Computed values

Sr4CuAgN2 (Amm2) by DFT-r2SCAN → E_above_hull 104 meV per atom, energy of cohesion 3.38 eV atom⁻¹, DOS at the Fermi level 0.09 per eV per atom, γ_bare 1.76 mJ/(mol K²), calculated density 4.82 g/cm3
N1 P1 Zr3 (Cmcm, #63) by DFT-r2SCAN → E_above_hull 0.0 meV per atom, energy of cohesion 6.60 eV atom⁻¹, DOS at the Fermi level 0.33 per eV per atom, γ_bare 3.95 mJ/(mol K²), calculated density 6.59 g/cm3
Lu1 Pt1 Si1 (Pnma, #62) by PET-OMAD-S (machine-learned potential) → min. optical phonon freq. at Γ (imag. as negative) 70.97 cm^-1, direction-averaged CLTE at room temperature 10.15 ppm/°C, Grüneisen coefficient at a temperature of 300 K 1.885, Cp at room temperature 71.67 J/(mol K), 298.15 K entropy 112.02 J/(mol K)
LiTl3Mn2Br9 (P-3m1) by r²SCAN+U+rVV10 → E_above_hull 62 meV per atom, DOS at the Fermi level 0.12 per eV per atom, γ_bare 4.2 mJ/(mol K²), calculated density 5.69 g/cm3, E_form (SOC) -1.044 eV atom⁻¹
Au4 Cu4 Ge1 (I4/mmm, #139) by DFT-r2SCAN → E_above_hull 110 meV per atom, energy of cohesion 3.62 eV atom⁻¹, DOS at the Fermi level 0.28 per eV per atom, γ_bare 5.94 mJ/(mol K²), calculated density 13.73 g/cm3, E_form (SOC) 0.053 eV atom⁻¹
Cd1 Mg4 S5 (P3m1, #156) by DFT-r2SCAN → CV at 50 K 50 J/(mol K), CV at 100 K 116 J/(mol K), CV at 200 K 194 J/(mol K), CV at 298 K 221 J/(mol K), CV at 600 K 242 J/(mol K), CV at 1000 K 247 J/(mol K)
Ge6 Ru7 Y4 (Im-3m, #229) by DFT-r2SCAN → E_above_hull 51 meV per atom, energy of cohesion 5.58 eV atom⁻¹, DOS at the Fermi level 0.60 per eV per atom, γ_bare 24.1 mJ/(mol K²), calculated density 8.60 g/cm3
Ti3Ag (Pm-3n) by DFT-r2SCAN → E_above_hull 58 meV per atom, energy of cohesion 4.21 eV atom⁻¹, DOS at the Fermi level 1.05 per eV per atom, γ_bare 9.88 mJ/(mol K²), calculated density 6.20 g/cm3
Ag2 Bi2 Ca1 (P2_1/m, #11) by r²SCAN+rVV10 → E_above_hull 120 meV per atom, energy of cohesion 3.00 eV atom⁻¹, DOS at the Fermi level 0.22 per eV per atom, γ_bare 2.60 mJ/(mol K²), calculated density 8.29 g/cm3, E_form (SOC) -0.249 eV atom⁻¹
Al1 Nb3 Ti1 W3 (R3, #146), -0.75% uniaxial deformation along [11-20] by PBEsol+DMFT → γ 8.928 mJ/(mol K²)
NiRuZnGa (F-43m) by DFT-r2SCAN → E_above_hull 27 meV per atom, energy of cohesion 4.10 eV atom⁻¹, DOS at the Fermi level 0.37 per eV per atom, γ_bare 3.44 mJ/(mol K²), calculated density 9.71 g/cm3
Hf1 Nb1 Pt1 S6 (P3m1, #156), -3% biaxial strain parallel to (0001) by PBEsol+DMFT → γ 5.931 mJ/(mol K²)
ZrRu2SiGe (Pmmn), 2 + 2 superlattice by PBEsol+DMFT → γ 5.490 mJ/(mol K²)
Al4 Fe5 Si1 (P4/mmm, #123) by PBEsol+DMFT → γ 45.91 mJ/(mol K²)
Os1 V1 (Pm-3m, #221) by PBEsol+DMFT → γ 8.546 mJ/(mol K²)
FeRuB2 (Imm2) by PBEsol+DMFT → γ 5.348 mJ/(mol K²)